Simulation summary

Calculations on Os₂PuSi₂ [I4/mmm, #139] with DFT (PBEsol) yield an electronic density of states near the Fermi level (within about 0.2 eV) of 2.060 states/eV per atom, a DOS spin polarization near EF of 72.21 % and a highest spin moment of any atom of 4.783 μ_B.